Computed values

AM05 predicts that Cd3HgSe2STe [Cm] has a unit cell volume of 468.4 Å³ and a number of formula units Z of 2.

optB88-vdW gives MgZn2Te3 [Imm2] a unit cell volume (12 atoms) of 370.0 Å³ and a volume per atom of 30.84 Å³.

OFR2 gives Ba2Hf3O8 [C2/m, monoclinic] a volume of the unit cell (26 atoms) of 415.7 Å³ and a volume per atom of 15.99 Å³.

PBEsol predicts that Rh2Cu2Zn3 [R-3m, rhombohedral] has a volume of the conventional unit cell (hexagonal axes) of 267.4 Å³ and a number of formula units Z of 3.

PBEsol gives Cs2Cu2Br3Cl3 [Fmm2, orthorhombic] a volume of the unit cell of 1101 Å³ and a number of formula units Z of 4.

PBEsol+D3 predicts that Zn2SeTe [P-4m2] has a unit cell volume of 96.99 Å³ and a number of formula units Z of 1.

r2SCAN predicts that Li2MgPb [Fm-3m, cubic] has a conventional cell volume of 309.8 Å³ and a number of atoms in the cell of 16.

SG4 gives CsBrF [I4/mmm] a conventional cell volume of 369.8 Å³ and a number of formula units Z of 4.